r2SCAN+rVV10 gives Pd2ZrSi2 (I4/mmm) an energy of formation of -0.83 eV per atom.